Calculated properties

* SnTiCd2O6 [P2_1/c, #14]: HSEsol magnetic moment 0.00 μB per formula unit